Calculated properties

We ran DFT (PBEsol) on HfZrC2 [P-6m2] and found that its cell volume is 49.77 Å³ and its number of atoms in the cell is 4.
When monoclinic Mo3Ti5C2N2 [C2, no. 5] is calculated with PET-OMat-S (machine-learned potential), the cell volume is 305.8 Å³, the number of atoms in the cell is 24 and the volume per atom is 12.74 Å³.
When wolframite-type TaInO4 is calculated with r2SCANh, the conventional cell volume (12 atoms) is 144.0 Å³.
We ran optPBE-vdW on monoclinic In3AlNP3 [Cm, no. 8] and found that its unit-cell volume (Z = 2) is 353.2 Å³.
We ran rev-vdW-DF2 on rhombohedral CuO2 [R-3m, no. 166] and found that its cell volume (hexagonal axes) is 89.53 Å³, its number of formula units Z is 3 and its volume per atom is 9.948 Å³.
We ran r2SCAN+rVV10 on monoclinic ZrSr2Cl8 [P2_1/c, no. 14] and found that its unit-cell volume (22 atoms) is 596.0 Å³ and its volume per atom is 27.09 Å³.
We ran DFT (r2SCAN) on tetragonal CuK4O4 [P-42_1c, no. 114] and found that its cell volume V (18 atoms) is 323.1 Å³.
When Fe3PdN [Pm-3m] is calculated with PET-OMat-S (machine-learned potential), the cell volume V (Z = 1) is 58.04 Å³ and the volume per atom is 11.61 Å³.
We ran r2SCAN+SOC on trigonal Ti2TaN3 [P31m, no. 157] and found that its cell volume (Z = 2) is 149.1 Å³.
We ran SevenNet-l3i5 (machine-learned potential) on hexagonal HfBi2CaO6 [P-6m2, no. 187] and found that its unit cell volume (10 atoms) is 160.5 Å³.
We ran DFT (PBE) on tetragonal SrBaOSe [P4/mmm, no. 123] and found that its volume of the conventional unit cell is 110.2 Å³, its number of formula units Z is 1 and its volume per atom is 27.54 Å³.
We ran DFT (r2SCAN) on LuCo6Ge6 [P6/mmm] and found that its unit cell volume is 169.7 Å³ and its number of atoms in the cell is 13.
When MgZrIrIn [F-43m] is calculated with hybrid DFT (HSE06), the cell volume V (16 atoms) is 284.6 Å³.
When PbSn2Ge [I-42d] is calculated with r2SCAN+rVV10, the unit-cell volume is 524.6 Å³, the number of atoms in the cell is 16 and the volume per atom is 32.79 Å³.
We ran optB88-vdW on alpha-GeTe [R3m, no. 160] and found that its unit cell volume (hexagonal axes) is 171.2 Å³ and its number of formula units Z is 3.
We ran PET-OMAD-S (machine-learned potential) on Pt2Ga3 [P-3m1] and found that its unit-cell volume is 81.35 Å³ and its number of formula units Z is 1.
When CsBaAs [P4/nmm] is calculated with DFT (LDA), the cell volume V (Z = 2) is 246.4 Å³ and the volume per atom is 41.06 Å³.
When monoclinic Ga2Li2SiS6 [Cc, no. 9] is calculated with r2SCAN+D3(BJ)-ATM, the cell volume V (Z = 4) is 893.6 Å³.
When rhombohedral Ga5N4Sb [R3m, no. 160] is calculated with rMS-RPBEl, the cell volume (hexagonal axes) is 431.5 Å³, the number of formula units Z is 3 and the volume per atom is 14.38 Å³.
We ran r2SCAN+rVV10 on tetragonal CoNbGe [P4/nmm, no. 129] and found that its volume of the conventional unit cell is 84.00 Å³, its number of atoms in the cell is 6 and its volume per atom is 14.00 Å³.
We ran DFT (PBEsol) on monoclinic Sr2SiGeO6 [P2_1, no. 4] and found that its cell volume V is 288.6 Å³ and its number of formula units Z is 2.
We ran DFT (r2SCAN) on tetragonal NiCo8 [I4/mmm, no. 139] and found that its cell volume (Z = 2) is 194.8 Å³ and its volume per atom is 10.82 Å³.
When orthorhombic PtCuSb [Cmce, no. 64] is calculated with MACE-MPA-0 (machine-learned potential), the conventional cell volume (24 atoms) is 430.8 Å³ and the volume per atom is 17.95 Å³.
We ran GFN1-xTB (tight binding) on fcc Pt and found that its unit cell volume (4 atoms) is 69.30 Å³.